Calculated properties

NaLiZnS2 (P3m1) | r2SCAN | conventional cell volume 90.95 Å³ | number of atoms in the cell 5 | volume per atom 18.19 Å³